With r2SCAN+rVV10, we obtain for tetragonal SrMgSb2 [P4/nmm, no. 129] a wavelength (dip in reflectance) of 630 nm and a reflectance (dip in reflectance) of 20 %.
With r²SCAN, we obtain for rhombohedral Ta2V3Ge [R-3m, no. 166] a resistivity times mean free path along worst axis of 14.1 ×10⁻¹⁶ Ω m².
Calculations on cubic La3Tl [Pm-3m, no. 221] with r²SCAN yield an energy of the cheapest swap of two unlike atoms of 1.06 eV.
With r²SCAN, we obtain for the (101) surface of Fe5B3 [I4/mcm] (ending in Fe over B and Fe) a work function of 4.4 eV.
Calculations on zircon-type NbBO4 with r²SCAN yield an isochoric specific heat at 298 K of 0.530 J/(g K).
With r2SCAN+rVV10 and r2SCAN, we obtain for orthorhombic GeAsTe [Pnna, no. 52] a strongest infrared line of 211 cm-1, a strongest infrared line's intensity of 51.8 km/mol, a total infrared intensity of 208 km/mol and a highest polar longitudinal frequency of 286 cm-1.
Calculations on Hf2Co2SiGe3 [Amm2] with r²SCAN yield a density of states within about 0.2 eV of the Fermi level of 0.414 states/eV per atom.
With r2SCAN+rVV10, we obtain for triclinic Tl2HgIn2Cl6 [P-1, no. 2] an energy above hull of 42 meV/atom, a cohesive energy of 2.84 eV/atom, a density of 5.80 g/cm³ and a formation energy with spin-orbit coupling of -1.104 eV/atom.
Calculations on the point defect La_Ge in amorphous Ge0.3333O0.6667 (mean over sites) with r²SCAN (remark: the same calculation in HSE06 failed its lab check; a learned potential made the glass) yield a transition level above valence band (0/-1) of 1.54 eV.
With r²SCAN, we obtain for monoclinic Hf2RhIrBi2 [Pm, no. 6] an energy above hull of 0.0 meV/atom, a cohesive energy of 5.70 eV/atom, a density of 13.57 g/cm³ and a formation energy with spin-orbit coupling of -0.668 eV/atom.
Calculations on monoclinic C3H5N13O2 [C2/c, no. 15] with r2SCAN+rVV10 yield an electron mass (along a) of 3.7 m_e and an electron mass (along b) of 5.3 m_e.
With r2SCAN+rVV10, we obtain for In3Al2F9 [P63/m] a net magnetic moment of 0.0 μB per atom.
With r²SCAN, we obtain for tetragonal MgAg2ZrSe4 [I-4, no. 82] (+2.4% biaxial strain in the (001) plane) a volume of 28 Å³ per atom.
With HSE, we obtain for Ba2SeH2 [I4/mmm] (+1% biaxial strain in the (100) plane, other dimensions held) a lowest optical phonon at the zone centre (negative if imaginary) of 68.47 cm⁻¹.
With r²SCAN, we obtain for orthorhombic MoWCo4Ni2 [Cmmm, no. 65] a density of 11.54 g/cm³, a mean distance to the nearest neighbour of 2.513 Å, a lattice constant a of 5.103 Å, a lattice constant b of 6.996 Å, a lattice constant c of 5.104 Å and a mean distance from W to its 12 nearest neighbours of 2.526 Å.
Calculations on Ba4LaIn5 [P4/mmm] with r²SCAN yield a states at the Fermi level of 0.57 per eV per atom.
With r2SCAN+rVV10, we obtain for orthorhombic K2CoSe2 [Ibam, no. 72] a bulk modulus of 27 GPa.
With MACE-MPA-0+D3(BJ) (machine-learned potential), we obtain for trigonal TiPd2O6 [P-31m, no. 162] (on the lattice of ZrPd2O6) a shear modulus (Hill average) of 73.87 GPa, a Young's modulus (Hill average) of 187.3 GPa, an elastic constant C11 of 255.3 GPa, an elastic constant C12 of 88.57 GPa, an elastic constant C13 of 89.08 GPa and an elastic constant C33 of 182.0 GPa.
Calculations on 1L-BiTeBr/1L-In2Se3-tet with r2SCAN+rVV10 (remark: unreliable, as it has next to no gap) yield a binding energy of 10.31 meV/Å² and a spacing of 3.469 Å.
With r²SCAN, we obtain for monoclinic CsRbNa2SeS [C2, no. 5] a volume of 31 Å³ per atom.
Calculations on monoclinic ZnCoF4 [P2_1/c, no. 14] with r2SCAN+U yield a shear modulus of 36.4 GPa, a Young's modulus of 99.0 GPa, a Poisson ratio of 0.36, a density of 4.77 g/cm³, a hydrostatic bulk modulus of 114 GPa and a universal anisotropy index of 2.7.
With r2SCAN+rVV10, we obtain for monoclinic RbRe2O2F9 [P2/c, no. 13] a net magnetic moment of 0.1 μB per atom.
With HSE06+SOC, we obtain for OsPS [P21/c] a undoped Seebeck coefficient (900 K) of 30 μV/K.
With r²SCAN, we obtain for tetragonal Ca5AuGa4 [P4/mmm, no. 123] a resistivity times mean free path along worst axis of 17.7 ×10⁻¹⁶ Ω m².